First-principles data

O1 Se1 Sn1 Sr1 (#62) was studied in r2SCAN+rVV10, where its in-plane electron mass equals 0.50 m_0, its density of states effective mass for electrons equals 0.96 m_0, its conduction-band effective DOS at 300 K equals 2.4e+19 cm⁻³, its energy separation to the next conduction band equals 0.00 eV, its hole effective mass equals 0.86 m_0 and its hole effective mass parallel to the layers equals 1.6 m_0.
Within r²SCAN, Ti3Nb2B6 (Cmmm) is found to have a lightness (L*) of 75, an a* coordinate in CIELAB color space of -1, a CIELAB b* of 1 and a C* of 1.
Co1 Fe1 O6 Pa1 (#102) was studied in r2SCAN+U, where its conduction-band effective mass parallel to the ab plane equals 1.7 m_0 and its electron effective mass along c equals 8.1 m_0.
Sb1 Sr2 (#129) was studied in r2SCAN+rVV10, where its density of states effective mass for electrons equals 1.0 m_0, its conduction-band effective DOS at 300 K equals 2.7e+19 cm⁻³, its ΔE to next CB (same spin) equals 0.00 eV, its hole effective mass equals 0.80 m_0, its hole density-of-states effective mass equals 2.1 m_0 and its effective density of states for holes at T = 300 K equals 7.4e+19 cm⁻³.
C14H18N4O12Zn (#2) was studied in r2SCAN+rVV10, where its bulk elastic modulus equals 20 GPa.
Ca3 Ga1 Ge3 (#44) was studied in r²SCAN, where its bulk elastic modulus equals 53 GPa.
Within r2SCAN+rVV10, 20Li2O·80GeO2 glass (remark: a learned potential made the glass; this method failed its lab check; its conductivities tend to be low) is found to have an AF thermal conductivity at 300 K of 0.746 W/(m K) and a thermal diffusivity (300 K) of 0.318 mm²/s.
Bi1 Cl1 Ga1 (#2) was studied in HSE, where its calculated monolayer band gap equals 1.57 eV.
Within r²SCAN, Au4 Sc3 Zr1 (#166) is found to have a g(EF) of 0.87 per eV per atom.
Within r²SCAN, Co1 Fe4 Ir5 (#47) is found to have a magnetic moment per atom of 0.00 Bohr magnetons per atom.
Ir1 Sc2 Si2 (#127) was studied in r²SCAN, where its electric field gradient Vzz at Sc equals -0.84 ×10²¹ V/m², its (Vxx − Vyy)/Vzz at the Sc site equals 0.88, its Sc NQCC (absolute value) equals 4.44 MHz and its highest ν_NQR(Sc) equals 0.873 MHz.
Within r²SCAN, Co7 Cr3 Ga6 (#123) (remark: the magnetic order is undecided) is found to have a magnetic moment per atom of 0.21 Bohr magnetons per atom.